Calculated properties

- trigonal SrAg2(CO3)2 (P-3): r²SCAN+rVV10 shortest C–O bond length 1.29 Å, shortest Ag–O bond length 2.29 Å, shortest Sr–O bond length 2.47 Å
- orthorhombic Mg2SnGeN4 (Pmn2_1), neutral Vac(Sn) center, in the tin-rich limit: r2SCAN (remark: ends as N on Sn's site beside a vacancy of N) formation energy E_f 6.82 eV
- PaHfTc2 (Fm-3m), (100) surface: r²SCAN+rVV10 surface energy 2.14 J/m2
- RaBa2SrCe4As8 (C2/m): r2SCAN formation energy per atom -1.46 eV atom⁻¹
- monoclinic Co2P2O7 (C2/c): r²SCAN+U average cobalt spin moment with its induced spin polarisation included 3 μB
- rhombohedral Ta3Nb3Rh2 (R32): r2SCAN CIE L* 85, CIELAB a* -2, CIE b* -1, metric chroma C*ab 2
- orthorhombic Mg2HgS3 (Fdd2), S(i) center: HSE06 ε(0/2+) − Ev 0.85 eV, Ec − ε(0/2+) 1.89 eV
- orthorhombic Li2ZnPdF8 (Cmmm): HSE06 theoretical electronic band gap 3.43 eV